1. Au2 Ir2 Sc5 in Cmce, No. 64: r2SCAN mean Bader charge (Sc) 1.60 e, mean Bader charge (Ir) -2.17 e, mean Bader charge (Au) -1.82 e
2. Hf1 Ru6 Ti5 in Immm, No. 71: r2SCAN interband ε2 (3 eV) 28, interband ε2 (5 eV) 15
3. Eu1 Gd1 Se2 in R-3m, No. 166: r2SCAN+rVV10 site moments (Eu) -6.81 μB, site moments (Gd) 7.05 μB
4. Al1 Au1 Cu2 Sc4 in R-3m, No. 166: r2SCAN field gradient Vzz (Cu) 1.19 ×10²¹ V/m², field gradient's asymmetry (Cu) 0.00, quadrupole coupling size (Cu) 6.32 MHz, highest NQR line (Cu) 3.16 MHz, field gradient Vzz (Al) -0.68 ×10²¹ V/m², field gradient's asymmetry (Al) 0.00
5. ordered Ba0.5Sr0.5S in R-3m, No. 166, valence-band holes: HSE06 + SOC highest power factor over relaxation time (300 K) 14 ×10¹⁰ W/(m K² s), highest power factor over relaxation time (600 K) 50 ×10¹⁰ W/(m K² s), highest power factor over relaxation time (900 K) 82 ×10¹⁰ W/(m K² s)
6. Hf1 Mg1 Zn6 in P4/mmm, No. 123: MS-B86bl computed band gap 0.00 eV
7. In1 Pa1 Se3 in Cmcm, No. 63: r2SCAN+rVV10 shifted to the HSE06 gap refractive index at 589 nm (along a) 4.06, refractive index at 589 nm (along b) 3.80, refractive index at 589 nm (along c) 3.98
8. tetradymite (Bi14Te13S8) in R-3: r2SCAN+rVV10 mean Bader charge (Bi) 0.97 e, mean Bader charge (Te) -0.45 e, mean Bader charge (S) -0.96 e
9. Ca1 Ge4 Ni6 in P-6m2, No. 187: r2SCAN mean Bader charge (Ca) 1.35 e, mean Bader charge (Ni) -0.15 e, mean Bader charge (Ge) -0.11 e
10. CuRuO3 in Im-3: r2SCAN+U largest atomic moment 1.11 μB, magnetisation 0.35 T, size of the spin polarisation at Fermi level 100 %
11. Ba2 Fe1 O6 Os1 in R-3m, No. 166, osmium-189 Mössbauer spectra: r2SCAN mean isomer shift against a source of ¹⁸⁹Ir -0.29 mm/s
12. Mg5Au4Ge in P4/mmm, (105) surface: r2SCAN work function 4.10 eV